bismuth niobium selenide BiNbSe2 (No. 166) by r2SCAN meta-GGA => Bi 6s partial density of states at the Fermi level per eV per Bi atom 0.024, Bi 6p partial density of states at the Fermi level per eV per Bi atom 0.58, Nb 4d partial density of states at the Fermi level per eV per Nb atom 1.09, Se 4p partial density of states at the Fermi level per eV per Se atom 0.18